- HoRbSe₂ (R3̄m, rhombohedral), T/K = 600: r2SCAN+rVV10 single-grain lattice thermal conductivity κ_l (a axis, 100 nm grain) 1.6 W/m·K, b-axis κ_ph within one 100 nm crystallite 1.6 W/m·K, c-axis κ_ph within one 100 nm crystallite 0.89 W/m·K
- Cu₃NiO₆H₆Cl₂ (R3̄m, rhombohedral), T/K = 300: r2SCAN+U single-grain lattice thermal conductivity κ_l (a axis, 100 nm grain) 4.3 W/m·K, b-axis κ_ph within one 100 nm crystallite 4.3 W/m·K, c-axis κ_ph within one 100 nm crystallite 5.9 W/m·K
- GaCrGeO6 (P42nm), at 300 K: r2SCAN+U single-grain lattice thermal conductivity κ_l (a axis, 100 nm grain) 7.2 W/m·K, b-axis κ_ph within one 100 nm crystallite 7.2 W/m·K, c-axis κ_ph within one 100 nm crystallite 8.2 W/m·K
- Al₃BC₃ (P6₃cm, hexagonal), T/K = 600: r²SCAN single-grain lattice thermal conductivity κ_l (a axis, 100 nm grain) 13 W/m·K, b-axis κ_ph within one 100 nm crystallite 13 W/m·K, c-axis κ_ph within one 100 nm crystallite 4.7 W/m·K
- Sr₃Te₂S (I4/mmm, tetragonal), T/K = 300: r2SCAN+rVV10 single-grain lattice thermal conductivity κ_l (a axis, 100 nm grain) 2.8 W/m·K, b-axis κ_ph within one 100 nm crystallite 2.8 W/m·K, c-axis κ_ph within one 100 nm crystallite 1.5 W/m·K
- Cr₃AlZn₂S₈ (R3̄m, rhombohedral), T/K = 600: r²SCAN single-grain lattice thermal conductivity κ_l (a axis, 100 nm grain) 4.8 W/m·K, b-axis κ_ph within one 100 nm crystallite 4.8 W/m·K, c-axis κ_ph within one 100 nm crystallite 4.3 W/m·K
- LaYTe3 (Cmcm), at 600 K: r2SCAN+rVV10 single-grain lattice thermal conductivity κ_l (a axis, 100 nm grain) 0.82 W/m·K, b-axis κ_ph within one 100 nm crystallite 0.45 W/m·K, c-axis κ_ph within one 100 nm crystallite 0.65 W/m·K
- MnNiP₂O₇ (C2, monoclinic), T/K = 300: r2SCAN+U single-grain lattice thermal conductivity κ_l (a axis, 100 nm grain) 1.5 W/m·K, b-axis κ_ph within one 100 nm crystallite 1.5 W/m·K, c-axis κ_ph within one 100 nm crystallite 1.9 W/m·K
- TiSnP₂O₈ (P2₁/m, monoclinic), T/K = 600: r²SCAN single-grain lattice thermal conductivity κ_l (a axis, 100 nm grain) 1.5 W/m·K, b-axis κ_ph within one 100 nm crystallite 2.0 W/m·K, c-axis κ_ph within one 100 nm crystallite 1.2 W/m·K
- ScI3 (R-3), at 600 K: r2SCAN+rVV10 single-grain lattice thermal conductivity κ_l (a axis, 100 nm grain) 0.72 W/m·K, b-axis κ_ph within one 100 nm crystallite 0.72 W/m·K, c-axis κ_ph within one 100 nm crystallite 0.24 W/m·K
- ReMgBa₂N₄ (P2₁/m, monoclinic), T/K = 300: r²SCAN (remark: metallic, and in good metals electrons carry most of the heat; the lattice part leaves out scattering by electrons, so may be too high) single-grain lattice thermal conductivity κ_l (a axis, 100 nm grain) 2.3 W/m·K, b-axis κ_ph within one 100 nm crystallite 3.2 W/m·K, c-axis κ_ph within one 100 nm crystallite 3.0 W/m·K
- TaAlO₄ (I4₁md, tetragonal), T/K = 300: r²SCAN single-grain lattice thermal conductivity κ_l (a axis, 100 nm grain) 6.6 W/m·K, b-axis κ_ph within one 100 nm crystallite 6.6 W/m·K, c-axis κ_ph within one 100 nm crystallite 6.7 W/m·K